Computed values

r²SCAN run on Ir2ZnSn (space group I4/mmm) finished: interband ε2 (3 eV) = 11, interband ε2 (5 eV) = 7.7
LDA run on AlSiO3 (space group #162), +1% biaxial strain in the (0001) plane finished: theoretical band gap = 5.05 eV
r2SCAN+D4 run on C6H4ClNO (space group #4) finished: hole mass (harmonic mean over directions) = 3.266 m_e
r²SCAN run on Ir3Co4 (space group #139) finished: plasma frequency = 5.35 eV, rms Fermi velocity = 3.75 ×10⁵ m/s, resistivity times mean free path = 7.17 ×10⁻¹⁶ Ω m², lowest plasma frequency = 2.95 eV, highest plasma frequency = 6.21 eV, resistivity times mean free path along best axis = 5.26 ×10⁻¹⁶ Ω m²
r²SCAN run on HgCu2NaF8 (space group #97) finished: site moments (Cu) = 0.40 μB
r2SCAN+U run on NbNiFrO2F4 (space group #5) finished: formation energy = -2.88 eV per atom
r2SCAN+rVV10 run on Co(0001) on BaO(110) (rock salt structure) finished: spacing = 1.53 Å
DD-r2SCANH run on Li2TlAsS4 (space group I-42m) finished: onset of strong absorption (10 per μm) = 4.207 eV, reflectance at 589 nm = 16.81 %, refractive index at 589 nm = 2.390, extinction coefficient at 589 nm = 0.000, refractive index at 193 nm = 2.473, extinction coefficient at 193 nm = 1.419